Within DFT-PBEsol, Li2VSiO5 (P4/nmm) is found to have a density ρ of 3.21 g cm⁻³.

Within DFT-r2SCAN, fergusonite lutetium niobate is found to have a density ρ of 7.75 g cm⁻³, an E_hull (compound itself excluded from the hull) of -105 meV atom⁻¹ and a cohesive energy per atom of 7.11 eV atom⁻¹.

orthorhombic sodium tetrafluoroferrate (Cmcm) was studied in r2SCAN+U, where its density ρ equals 2.76 g cm⁻³. When NaFeF4 (NaNbO2F2 type, P21/c) is measured, the density is 3.28 g/cm³ (single crystal, measured density).

Within r2SCAN+rVV10, petzite (Ag3AuTe2) is found to have a density ρ of 9.25 g cm⁻³, an E_hull (compound itself excluded from the hull) of 1 meV atom⁻¹ and a cohesive energy per atom of 3.13 eV atom⁻¹. Measurements on it find a density of 8.92 g/cm³ (petzite).

Within DFT-r2SCAN, hexagonal Ni6Si2B (P-62m) is found to have a density ρ of 7.73 g cm⁻³, a cohesive energy per atom of 5.29 eV atom⁻¹ and a DOS at E_F of 0.414 per eV per atom.

Within DFT-r2SCAN, cubic MgAuAl (F-43m) is found to have a density ρ of 6.95 g cm⁻³, an E_hull (compound itself excluded from the hull) of 65 meV atom⁻¹, a cohesive energy per atom of 3.36 eV atom⁻¹ and a DOS at E_F of 0.38 per eV per atom.

Within DFT-r2SCAN, PbLa2CuO6 (P21/c) is found to have a density ρ of 7.77 g cm⁻³, an E_hull (compound itself excluded from the hull) of 78 meV atom⁻¹ and a cohesive energy per atom of 5.45 eV atom⁻¹.

Within DFT-r2SCAN, orthorhombic NiPdTe (Pnma) is found to have a density ρ of 9.74 g cm⁻³, a cohesive energy per atom of 3.91 eV atom⁻¹ and a DOS at E_F of 0.49 per eV per atom.

ZrCuSiAs-type LaZnAsO was studied in DFT-r2SCAN, where its density ρ equals 6.43 g cm⁻³, its E_hull (compound itself excluded from the hull) equals -130 meV atom⁻¹ and its cohesive energy per atom equals 4.86 eV atom⁻¹.

GdMgAu2 (Fm-3m) was studied in DFT-r2SCAN, where its density ρ equals 11.39 g cm⁻³, its cohesive energy per atom equals 3.91 eV atom⁻¹ and its DOS at E_F equals 0.50 per eV per atom.

Within r2SCAN+rVV10, ScH3 (Fm-3m) is found to have a density ρ of 3.00 g cm⁻³, an E_hull (compound itself excluded from the hull) of 109 meV atom⁻¹, a cohesive energy per atom of 3.33 eV atom⁻¹ and a DOS at E_F of 0.19 per eV per atom.

Within DFT-r2SCAN, tetragonal BaMn2Sn2 (I4/mmm) is found to have a density ρ of 6.05 g cm⁻³, an E_hull (compound itself excluded from the hull) of -19 meV atom⁻¹, a cohesive energy per atom of 3.44 eV atom⁻¹ and a DOS at E_F of 0.14 per eV per atom.

tetragonal MnHfTaO6 (P42nm) was studied in DFT-PBE, where its density ρ equals 7.91 g cm⁻³, its E_hull (compound itself excluded from the hull) equals 47 meV atom⁻¹ and its cohesive energy per atom equals 6.80 eV atom⁻¹.

Within DFT-r2SCAN, tetragonal Sc4Ni3 (I4/mmm) is found to have a density ρ of 4.94 g cm⁻³, an E_hull (compound itself excluded from the hull) of 24 meV atom⁻¹, a cohesive energy per atom of 4.68 eV atom⁻¹ and a DOS at E_F of 0.79 per eV per atom.

Within DFT-r2SCAN, NiAs-type VP (P63/mmc) is found to have a density ρ of 4.86 g cm⁻³, a cohesive energy per atom of 4.95 eV atom⁻¹ and a DOS at E_F of 0.38 per eV per atom. Experiment gives VP (P63/mmc) a density of 5 g/cm³ (hexagonal, theoretical density).

Within DFT-PBE, Pb2BeO3 (P321) is found to have a density ρ of 5.49 g cm⁻³, an E_hull (compound itself excluded from the hull) of 67 meV atom⁻¹ and a cohesive energy per atom of 4.74 eV atom⁻¹.